Formula; Symmetry; System; Theory; Result; measured
orthorhombic phosphorus trifluoride (PF3); Ama2; +0.75% biaxial strain in the (100) plane; G0W0+BSE; "binding energy E_bind of the lowest momentum-direct exciton 2.895 eV; first bright exciton energy EX 7.588 eV; refractive index at 589 nm including excitonic effects 1.395"; -
orthorhombic Ca2ZrO4 (calcium zirconium oxide); Pbam; (0 1 0) slab, 4.9 Å film; HSE06+BSE; "binding energy E_bind of the lowest momentum-direct exciton 1.586 eV; first bright exciton energy EX 3.197 eV"; -
NaBa4B3N6; Im-3m; -; HSE06+BSE; "binding energy E_bind of the lowest momentum-direct exciton 0.542 eV; refractive index at 589 nm including excitonic effects 2.176"; -
BCl3; P63/m; at 3 GPa; HSE06+BSE; "binding energy E_bind of the lowest momentum-direct exciton 2.631 eV; first bright exciton energy EX 5.096 eV; refractive index at 589 nm including excitonic effects 1.876"; -
orthorhombic zinc metavanadate (ZnV2O6); Amm2; at 4 GPa; HSE06+BSE; "binding energy E_bind of the lowest momentum-direct exciton 1.225 eV; first bright exciton energy EX 2.292 eV"; -
SrZn2F6; C2/m; -; HSE06+BSE; "binding energy E_bind of the lowest momentum-direct exciton 1.755 eV; first bright exciton energy EX 5.733 eV; refractive index at 589 nm including excitonic effects 1.509"; -
orthorhombic RbKGaF5 (rubidium potassium gallium fluoride); Pmmm; -; HSE06+BSE; "binding energy E_bind of the lowest momentum-direct exciton 2.154 eV; first bright exciton energy EX 6.429 eV; refractive index at 589 nm including excitonic effects 1.458"; -
tetragonal CsKH2I4; I422; at 0.5 GPa; HSE06+BSE; "binding energy E_bind of the lowest momentum-direct exciton 0.674 eV; first bright exciton energy EX 4.109 eV; refractive index at 589 nm including excitonic effects 2.116"; -
monoclinic Tl2SnF2Cl4; C2/m; +2% biaxial strain in the (001) plane; HSE06+BSE; "binding energy E_bind of the lowest momentum-direct exciton 0.994 eV; first bright exciton energy EX 3.686 eV; refractive index at 589 nm including excitonic effects 2.115"; -
(1 1 0)-oriented half-Heusler TiRhSb surface; F-43m; 4.3 Å film; HSE06+BSE; "binding energy E_bind of the lowest momentum-direct exciton 0.408 eV; first bright exciton energy EX 0.859 eV"; -
rock salt sodium chloride; Fm-3m; -; HSE06+BSE; "binding energy E_bind of the lowest momentum-direct exciton 0.869 eV; first bright exciton energy EX 5.640 eV; refractive index at 589 nm including excitonic effects 1.760"; exciton binding energy = 900 meV, or 0.9 eV (Frenkel exciton), refractive index = 1.5443 (single crystal, at 589 nm, 293 K)
monoclinic AgK2Rb2F5 (silver potassium rubidium fluoride); C2/m; -; HSE06+BSE; binding energy E_bind of the lowest momentum-direct exciton 2.449 eV; -
trigonal HgB2C8N8; P-3m1; at 1 GPa; HSE06+BSE; "binding energy E_bind of the lowest momentum-direct exciton 1.823 eV; refractive index at 589 nm including excitonic effects 1.661"; -
tetragonal AlB2N3; I-4m2; +0.5% biaxial strain in the (001) plane; HSE06+BSE; "binding energy E_bind of the lowest momentum-direct exciton 0.334 eV; refractive index at 589 nm including excitonic effects 2.184"; -
monoclinic CCl3F3Sn; C2/m; -; HSE06+BSE; "binding energy E_bind of the lowest momentum-direct exciton 2.289 eV; first bright exciton energy EX 3.186 eV; refractive index at 589 nm including excitonic effects 1.728"; -
MgHfO3; R-3; -; HSE06+BSE; "binding energy E_bind of the lowest momentum-direct exciton 0.993 eV; first bright exciton energy EX 5.829 eV; refractive index at 589 nm including excitonic effects 2.033"; -
monoclinic O2BrF; Cc; at 1 GPa; HSE06+BSE; binding energy E_bind of the lowest momentum-direct exciton 2.652 eV; -